DFT results

* monoclinic MnMgRbCl6 [C2, No. 5]: r2SCAN + spin-orbit coupling anisotropy constant K 0.25 MJ/m³, E_MAE 0.40 meV per magnetic atom, total spin magnetisation (μ₀M_spin) 0.18 T
* orthorhombic PtRh2V3 [Imma, No. 74]: r2SCAN + spin-orbit coupling anisotropy constant K 0.66 MJ/m³, E_MAE 0.11 meV per magnetic atom
* trigonal Fe2K3Cl9 [P-3m1, No. 164]: r2SCAN + spin-orbit coupling anisotropy constant K 0.041 MJ/m³
* orthorhombic MnCuRb2Se4 [Fddd, No. 70]: r2SCAN + spin-orbit coupling anisotropy constant K 0.095 MJ/m³, E_MAE 0.13 meV per magnetic atom, total spin magnetisation (μ₀M_spin) 0.10 T
* Na2AgCrBr6 [R3]: r2SCAN + spin-orbit coupling anisotropy constant K -0.011 MJ/m³, total spin magnetisation (μ₀M_spin) 0.13 T
* rhombohedral PtMnF6 [R-3, No. 148]: r2SCAN + spin-orbit coupling anisotropy constant K 0.070 MJ/m³, E_MAE 0.046 meV per magnetic atom
* orthorhombic Pt2NiCo [Pmmm, No. 47]: r2SCAN + spin-orbit coupling anisotropy constant K 6.62 MJ/m³, E_MAE 1.1 meV per magnetic atom, anisotropy field 20 T, magnetic hardness parameter 3.48, total spin magnetisation (μ₀M_spin) 0.83 T
* tetragonal FeW2V5 [I4/mmm, No. 139]: r2SCAN + spin-orbit coupling anisotropy constant K -2.16 MJ/m³, E_MAE -0.25 meV per magnetic atom
* MnRuPtZn [F-43m]: r2SCAN + spin-orbit coupling anisotropy constant K 5.39 MJ/m³, E_MAE 1.9 meV per magnetic atom
* tetragonal MnCr2GeN [I4/mcm, No. 140]: r2SCAN + spin-orbit coupling anisotropy constant K -0.65 MJ/m³, E_MAE -0.080 meV per magnetic atom, total spin magnetisation (μ₀M_spin) 0.18 T
* hexagonal CuCo4La [P-6m2, No. 187]: r2SCAN + spin-orbit coupling anisotropy constant K 1.67 MJ/m³, E_MAE 0.23 meV per magnetic atom, anisotropy field 5.4 T, magnetic hardness parameter 1.86, upper limit of the energy product 120 kJ/m³, total spin magnetisation (μ₀M_spin) 0.78 T
* tetragonal SnPd14V [P4/mmm, No. 123]: r2SCAN + spin-orbit coupling anisotropy constant K -0.060 MJ/m³, E_MAE -0.090 meV per magnetic atom